Computed values

Compound; Space group; Case; Functional; Result
C10H10Cl6N2O2U; P-1; -; r²SCAN+rVV10; "electrons per atom (filled shells, N 2p) 3.5; band centre from the valence band top (filled shells, N 2p) -6.65 eV; electrons per atom (filled shells, H 1s) 0.6; band centre from the valence band top (filled shells, H 1s) -5.99 eV; electrons per atom (filled shells, U 6d) 1.8; band centre from the valence band top (filled shells, U 6d) -2.46 eV"
Sr2Cu4SnGe3; P-4m2; -; DFT-HSE06; theoretical band gap 0.0 eV
GaNbO4; P2/c; -; DFT-r2SCAN; highest polar longitudinal frequency 834 cm-1
Tm(HCO2)3; R3m; electrons; DFT-HSE06; "highest power factor over relaxation time (300 K) 9.1 ×10¹⁰ W/(m K² s); highest power factor over relaxation time (600 K) 24 ×10¹⁰ W/(m K² s); highest power factor over relaxation time (900 K) 42 ×10¹⁰ W/(m K² s)"
BaSrAuSb; F-43m; electrons; HSE06+SOC; "Seebeck coefficient at 600 K (doping 1e+18 per cm³) -591 μV/K; Seebeck coefficient at 600 K (doping 1e+19 per cm³) -395 μV/K; Seebeck coefficient at 600 K (doping 1e+20 per cm³) -209 μV/K; Seebeck coefficient at 600 K (doping 1e+21 per cm³) -86 μV/K"
Fe2C2N3H3F5; C2/c; -; r²SCAN+U and HSE06; static dielectric constant 6
Ni3Al; Fm-3m; -; DFT-HSE06; volume 11 Å³/atom
pyrochlore Y2V2O7; -; -; r²SCAN+U; "field gradient Vzz (Y) -13.9 ×10²¹ V/m²; field gradient's asymmetry (Y) 0.00; field gradient Vzz (V) -7.42 ×10²¹ V/m²; field gradient's asymmetry (V) 0.00; quadrupole coupling size (V) 9.33 MHz; highest NQR line (V) 2.00 MHz"
Ba2CaCl6; Immm; -; r²SCAN+rVV10; distance to the next valence band 0.03 eV
face-centered cubic Pb(110)/orthorhombic HfGeTe4(010) interface; -; -; r²SCAN+rVV10; "shortest distance across 3.07 Å; interface dipole -0.655 eV"
Ti3O5(OH)2; C2/m; -; r²SCAN+rVV10; "hole mass (along b) 9.9 m_e; hole mass (at 4° from [10−1]) 11 m_e; hole mass (at 25° from the normal to the ab plane) 12 m_e"
HfZr2VN4; Cm; -; PBEsol+DMFT; "largest lasting moment of a d shell in the paramagnet 1.995 μB; largest instantaneous moment of a d shell 2.457 μB"